At the sX-LDA level, Cu₃TeS₃F (R3m, #160) shows a cell volume (hexagonal axes, 24 atoms) of 448.8 Å³.
According to r2SCAN meta-GGA, Ba₃(PO₄)₂ (R3̄m, #166) has a cell volume (hexagonal axes, 39 atoms) of 574.5 Å³.
According to DFT (PBE), Ta₄PtSi (P4/nbm, #125) has a cell volume of 205.2 Å³ and a number of formula units Z of 2.
According to PET-MAD-S 1.6 (machine-learned potential), Ta2NbAl2 (P4/mbm) has a cell volume of 168.9 Å³ and a number of atoms in the cell of 10.
According to r²SCAN+rVV10, Ag₂HgSiTe₂Se₂ (C2, #5) has a cell volume of 441.9 Å³ and a number of atoms in the cell of 16.
At the DFT-LDA level, Ga₂In₂Se₃Te₃ (P2/m, #10) (remark: doubtful: it relaxed to a cell whose proportions differ from the given one's by over 8%) shows a cell volume of 248.0 Å³ and a number of formula units Z of 1.
According to DFT (PBE), CsMo₃Se₃ (P6₃/m, #176) has a cell volume of 379.5 Å³ and a number of atoms in the cell of 14.
At the r2SCAN meta-GGA level, VRuSi (F4̄3m, #216) shows a cell volume (Z = 4) of 183.6 Å³.
At the r²SCAN+D4 level, ordered BiSbS₁.₅Te₁.₅ (P2/m, #10) shows a cell volume of 301.3 Å³ and a number of atoms in the cell of 10.
According to DFT (PBE), α-KNO₃ (Pnma, #62) has a cell volume of 333.0 Å³ and a number of formula units Z of 4.
At the r2SCAN meta-GGA level, KLaTc₂O₆ (P4/mmm, #123) shows a cell volume (Z = 1) of 124.3 Å³.
According to BEEF-vdW, V₂CAs MAX phase has a cell volume of 95.60 Å³ and a number of formula units Z of 2.